1. monoclinic sodium pentahydrogen bis(phosphate) in P21/c, No. 14, (001) facet, outermost layer H (out of HO2), subsurface O (out of PO), H, O, P (out of PO), 2 O (out of HO2) and HO2: r2SCAN calculated band gap at the surface 6.15 eV
2. triclinic C11H9FN2O5 in P-1, No. 2: r2SCAN+rVV10 atomic volume 9.7 Å3/atom
3. orthorhombic Sr2MgRh4Ge3 in C222, No. 21, Al(Ge) (4-fold site), 1 in every 9 substituted: PBEsol+DMFT largest long-lived d-shell local moment in the paramagnetic state 0.040 Bohr magnetons, largest instantaneous d-shell moment m_inst 1.158 Bohr magnetons
4. rhombohedral IrPd2Sn4 in R-3m, No. 166: r2SCAN main component V_zz of the EFG tensor at Pd -6.88 ×10²¹ V/m², EFG asymmetry (Pd) 0.00, unsigned quadrupole coupling constant (QCC) of Pd 110 MHz, max. NQR freq. (Pd) 33.0 MHz
5. HgCd3S3Te in P3m1, on the lattice of HgMg3S3Te: HSE06 calculated minimum vertical band gap 0.324 eV
6. orthorhombic Zr2TiGe in Cmcm, No. 63: PBEsol E_form -0.42 eV atom⁻¹
7. Ba3NiSb2O9 in P63mc: r2SCAN+D4 (remark: in its own antiferromagnetic order) net magnetic moment μ 0.00 μB/atom
8. tetragonal ScTaNbO6 in P42nm, No. 102: r2SCAN and HSE06 (remark: signs depend on the cell's orientation) d15 2.9 pC/N, d31 -0.8 pC/N, d33 0.6 pC/N